Ba4MgGe2N6 [Fddd]; r2SCAN; energy above hull: 0.0 meV/atom; cohesive energy: 4.32 eV/atom; density: 5.54 g/cm³
(10-10) Cu2Si surface [P-62m], d_slab = 4.0 Å; HSE06 (remark: doubtful); work function: 4.55 eV
BaMo3O10 (barium trimolybdate) [P21/c], Cl_{O}, lattice site 4e (0.43, 0.64, 0.92), growth environment where the defect forms most readily; r2SCAN with HSE06 band edges (remark: further charges may be stable); formation energy with Fermi level at valence band top (charge +1): -1.29 eV; formation energy with Fermi level at valence band top (charge 0): 1.87 eV
Mg2NiSn [F-43m]; r2SCAN with spin-orbit coupling; inversion energy by r2SCAN (negative if inverted): -0.26 eV